First-principles data

## BaZn2Sn2 (I4/mmm)
r2SCAN results
electrons per atom (filled shells, Sn 5p): 3.4
band centre from the Fermi level (filled shells, Sn 5p): -2.73 eV

## Rb2AlHF4 (P4/mmm)
r2SCAN results
mean Bader basin volume (Rb): 24.5 Å³
mean Bader basin volume (Al): 3.4 Å³
mean Bader basin volume (H): 9.8 Å³
mean Bader basin volume (F): 15.7 Å³

## Au3Cu (Pm-3m), +2% biaxial strain in the (110) plane
r2SCAN results
lowest optical phonon at the zone centre (negative if imaginary): 67.80 cm⁻¹

## Ti5MnSb2 (I4/mcm)
r2SCAN + SOC results
spin magnetisation: 0.10 T